Cs3TlV2O6F2 [C2, #5] | DFT-r2SCAN | cell volume per atom 21.4 Å^3/atom